First-principles data

Task: estimate the PBE0 result for La on Hf's site in monoclinic HfO2 (P21/c) (remark: the host may rearrange around La_Hf(+1)).
Answer: transition level ε(1+/0) measured from the VBM 0.73 eV

Q: What does hybrid DFT (HSE06) give for interstitial S in Ag3TaS4 (P-43m) (remark: further charges may be stable)?
A: The transition level ε(0/2-) measured from the VBM is 2.53 eV and the transition level ε(0/2-) measured down from the CBM is 0.25 eV.

Task: estimate the r2SCAN with HSE06 band edges result for the point defect Ga(Ti) in rutile (titania).
Answer: transition level ε(0/1-) measured from the VBM 0.14 eV and transition level ε(0/1-) measured down from the CBM 3.24 eV

Q: What does r2SCAN with HSE06 band edges give for S on N's site in Li3BN2 (P21/c) (site 4e at 0.49 0.2 0.13)?
A: The transition level ε(1+/0) measured from the VBM is 3.18 eV, the transition level ε(1+/0) measured down from the CBM is 1.52 eV, the transition level ε(0/1-) measured from the VBM is 3.51 eV and the transition level ε(0/1-) measured down from the CBM is 1.19 eV.